{"formula": "C16H8F4N2S2", "sg": "P21/c", "xc": "r²SCAN+rVV10", "E above hull [meV atom⁻¹]": 362, "E_coh per atom [eV atom⁻¹]": 5.22, "volumetric mass density [g/cm³]": 1.73}
{"formula": "BaGeRuZn2", "sg": "P4/mmm", "xc": "r2SCAN", "unscreened Drude plasma energy [eV]": 3.22, "minimum unscreened plasma energy over polarizations [eV]": 3.12, "energy of the lowest-lying plasmon [eV]": 0.81, "interband absorption edge [eV]": 0.79, "energy width of the transparent range above the plasmon [eV]": 0.00, "αs (opaque sample) [%]": 62}
{"formula": "AsGeInS", "sg": "P3m1", "case": "at T = 300 K", "xc": "r²SCAN+rVV10", "phonon frequency at 50% of cumulative κ_lat (grain size 100 nm) [cm-1]": 68, "phonon frequency at 90% of cumulative κ_lat (grain size 100 nm) [cm-1]": 112}
{"formula": "SrN6(011) with a RbF(100) overlayer", "xc": "r²SCAN+rVV10", "work of separation (WoS) [J/m^2]": 0.248, "closest atomic contact across the interface [Å]": 2.35, "potential step due to the interface dipole [eV]": -1.08}
{"formula": "melilite-type Ba2Ge2MgO7", "xc": "r2SCAN", "highest phonon frequency ω_max [cm-1]": 853, "highest LO phonon frequency at Γ [cm-1]": 853, "phonon band centre [cm-1]": 346, "Debye temperature θD from the average phonon frequency [K]": 664, "largest phonon DOS gap [cm-1]": 155, "zero-point energy [meV atom⁻¹]": 64.4}
{"formula": "SiTe", "sg": "Cmc21", "case": "-1% biaxial strain in the (010) plane", "xc": "HSE06+D3(BJ)", "computed band gap Eg [eV]": 1.1, "observed": "unstrained SiTe (amorphous): optical gap 1.24 eV (mobility edge to mobility edge transition, pump-probe reflectivity)"}
{"formula": "C11b AlCr2", "case": "+1.6% (110) biaxial strain", "xc": "HISS", "frequency of the lowest Γ-point optical mode (negative values denote imaginary frequencies) [cm-1]": 252.0}
{"formula": "IrLa4S3", "sg": "I4/mmm", "xc": "r²SCAN+rVV10", "bulk elastic modulus [GPa]": 71}
{"formula": "AsCK2O7P", "sg": "P21/m", "xc": "r2SCAN", "mh* (∥ b) [m0]": 0.40}
{"formula": "Pb4GdSb3O13", "sg": "R3m", "xc": "r²SCAN shifted to the HSE06 gap", "computed absorption onset relative to the band gap [eV]": 0.51, "threshold energy for direct absorption of 10 per micrometer [eV]": 3.98, "α_direct at λ = 589 nm [per μm]": 0.00, "theoretical maximum power conversion efficiency of a 0.5 μm thick solar cell from direct absorption [%]": 3.5}
{"formula": "Ni3Pt3Sn2", "sg": "Pmmm", "xc": "r2SCAN", "nickel 3d occupation number per atom": 8.9, "barycentre of the filled part of the Ni 3d band referenced to the Fermi energy [eV]": -1.54, "platinum 5d occupation number per atom": 9.0, "barycentre of the filled part of the Pt 5d band referenced to the Fermi energy [eV]": -3.71, "tin 5s occupation number per atom": 1.4, "barycentre of the filled part of the Sn 5s band referenced to the Fermi energy [eV]": -8.41}
{"formula": "InGaN2", "sg": "I-42d", "case": "interstitial N, in equilibrium with the phases into which the crystal would decompose", "xc": "r²SCAN with HSE06 band edges", "remark": "further charges may be stable", "defect formation energy at mid-gap [eV]": 3.20}
{"formula": "BiGaSbSr2", "sg": "Pmmn", "xc": "r²SCAN+rVV10", "gallium 4s occupation number per atom": 1.4, "barycentre of the filled part of the Ga 4s band referenced to the Fermi energy [eV]": -6.57, "gallium 4p occupation number per atom": 2.2, "bismuth 6s occupation number per atom": 1.7, "barycentre of the filled part of the Bi 6s band referenced to the Fermi energy [eV]": -11.03, "bismuth 6p occupation number per atom": 4.0}
{"formula": "CaGeLaSn", "sg": "Amm2", "xc": "PBEsol", "frequency of the lowest Γ-point optical mode (negative values denote imaginary frequencies) [cm-1]": 78.87}
{"formula": "PbDyAgCl6", "sg": "P-31c", "xc": "r²SCAN+rVV10", "energy separation ΔE to the next valence band [eV]": 0.05}
{"formula": "GaN6Y5", "sg": "P2/m", "xc": "PBEsol", "remark": "without LO-TO splitting", "highest Γ-point phonon frequency [cm-1]": 591}
{"formula": "Ca2RuIrGe2", "sg": "Ibam", "xc": "r2SCAN", "germanium 4p occupation number per atom": 3.3, "barycentre of the filled part of the Ge 4p band referenced to the Fermi energy [eV]": -3.38}
{"formula": "zinc-blende AlP", "sg": "F-43m", "case": "S on P's site, in the growth that favours it most", "xc": "r²SCAN with HSE06 band edges", "remark": "further charges may be stable", "formation energy at the VBM for charge state +1 [eV]": -1.31, "formation energy at the VBM for charge state 0 [eV]": 0.93}
{"formula": "IrTa8(0001) surface", "sg": "R-3", "xc": "r²SCAN+rVV10", "surface energy [J/m^2]": 3.2}
{"formula": "O3Pd2", "sg": "Cmmm", "xc": "r2SCAN", "cell volume per atom [A^3/atom]": 11}
{"formula": "CaCo", "sg": "R-3m", "xc": "r²SCAN+rVV10", "bulk elastic modulus [GPa]": 36}
{"formula": "AuK2Na3O4", "sg": "C2/m", "xc": "r²SCAN shifted to the HSE06 gap", "n(0)": 1.82, "ε_inf": 3.33, "real part of the complex refractive index at 589 nm": 1.89, "static electronic birefringence": 0.239, "birefringence at 589 nm": 0.281, "Abbe no.": 18}
{"formula": "PbPr2Zn5", "sg": "Cmcm", "xc": "r2SCAN", "bulk elastic modulus [GPa]": 72}
{"formula": "AlH6LiMg", "sg": "P321", "case": "at T = 600 K", "xc": "r2SCAN", "phonon frequency at 50% of cumulative κ_lat (grain size 100 nm) [cm-1]": 102, "phonon frequency at 90% of cumulative κ_lat (grain size 100 nm) [cm-1]": 201}